Computed values

r2SCAN meta-GGA gives trigonal LaO₆ScTe in P3̄1c a frequency of the most intense IR-active phonon of 405 1/cm, an intensity of the strongest IR band of 1635 km/mol, a sum of IR intensities of 7819 km/mol and a highest LO frequency of the IR-active modes of 726 1/cm.
r2SCAN meta-GGA gives CdGeO₃ ilmenite a frequency of the most intense IR-active phonon of 454 1/cm, an intensity of the strongest IR band of 1697 km/mol, a sum of IR intensities of 3462 km/mol and a highest LO frequency of the IR-active modes of 688 1/cm.
r2SCAN meta-GGA predicts that orthorhombic Bi₃F₆N in Pbcm has a frequency of the most intense IR-active phonon of 454 1/cm, an intensity of the strongest IR band of 917 km/mol, a sum of IR intensities of 5150 km/mol and a highest LO frequency of the IR-active modes of 608 1/cm.
r²SCAN+rVV10 and r²SCAN predicts that monoclinic C₂H₄Ba₂F₂O₆S₂ in P2₁/c has a frequency of the most intense IR-active phonon of 1209 1/cm, an intensity of the strongest IR band of 1446 km/mol, a sum of IR intensities of 5716 km/mol and a highest LO frequency of the IR-active modes of 3140 1/cm.
r2SCAN meta-GGA predicts that monoclinic BaIn₂O₁₄P₄ in C2/c has a frequency of the most intense IR-active phonon of 936 1/cm, an intensity of the strongest IR band of 2078 km/mol, a sum of IR intensities of 14447 km/mol and a highest LO frequency of the IR-active modes of 1243 1/cm.
r²SCAN and HSE06 gives trigonal O₆PdPtTe in P3̄1c a frequency of the most intense IR-active phonon of 534 1/cm, an intensity of the strongest IR band of 2526 km/mol, a sum of IR intensities of 4785 km/mol and a highest LO frequency of the IR-active modes of 666 1/cm.
r²SCAN+U and HSE06 gives tetragonal F₆FeMg₂ in P4₂/mnm a frequency of the most intense IR-active phonon of 460 1/cm, an intensity of the strongest IR band of 848 km/mol, a sum of IR intensities of 2352 km/mol and a highest LO frequency of the IR-active modes of 600 1/cm.
r2SCAN meta-GGA predicts that monoclinic CuLa₃O₆ in P2/m has a frequency of the most intense IR-active phonon of 284 1/cm, an intensity of the strongest IR band of 1389 km/mol, a sum of IR intensities of 7868 km/mol and a highest LO frequency of the IR-active modes of 635 1/cm.